crystal & symmetry & case & functional & remark & energy of adsorption of OH (GGA-RPBE) [eV] & E$_{ads}$(OH) − E$_{ads}$(OOH) (RPBE) [eV] \\
\hline
iridium oxide (IrO$_3$) & R$\bar{3}$c & (11$\bar{2}$0) face & RPBE & relaxed again to a volume 8% larger than its try's & 1.30 & -3.03 \\